crystal	space group	case	functional	remark	electron effective mass [mₑ]
Cu2HgTiS4	I-42m	+2.25% [100] uniaxial strain	DFT-PBEsol	doubtful: the gap is so narrow that the bands may be inverted	0.65
NaCo2TeO6	R3	-	r2SCAN+U	-	5.70
Ba4SiGe	R-3m	-	HLE17	-	0.81
GaAl3P2Sb2	Cm	-	DFT-HSE06	-	0.23
HgGaF5	Immm	-	DFT-PBEsol	-	0.38
YAl2N3	Amm2	-	DFT-PBEsol	-	0.21
Cs2SnHgBr6	R-3	-	SCAN	doubtful	0.20
K4SiS4	P4_2/nmc	-	r2SCAN+rVV10	-	0.42